Calculated properties

We ran SevenNet-0 (machine-learned potential) on Hf2Ti3N5 [C2/m] and found that its conventional cell volume is 210.8 Å³ and its number of formula units Z is 2. When Os2N [P63/mmc] is calculated with PBEsol, the conventional cell volume is 67.11 Å³, the number of formula units Z is 2 and the volume per atom is 11.18 Å³. When TaZnGa2 [P4/mmm] is calculated with MACE-MPA-0 (machine-learned potential), the conventional cell volume (Z = 1) is 63.10 Å³. We ran r2SCAN on hexagonal LiZnSb [P63mc] and found that its conventional cell volume (6 atoms) is 121.3 Å³ and its volume per atom is 20.22 Å³. We ran AM05 on Sr2Ni4Mg3Zn3 [#65] and found that its conventional cell volume is 429.2 Å³ and its number of formula units Z is 2. We ran r2SCAN on cubic PbVO3 and found that its conventional cell volume (5 atoms) is 58.15 Å³ and its volume per atom is 11.63 Å³. When HfZr5VSb2 [#38] is calculated with PBEsol, the conventional cell volume is 377.7 Å³, the number of atoms in the cell is 18 and the volume per atom is 20.98 Å³. We ran SCAN on TiNbAl4 [#216] and found that its conventional cell volume (24 atoms) is 377.5 Å³ and its volume per atom is 15.73 Å³.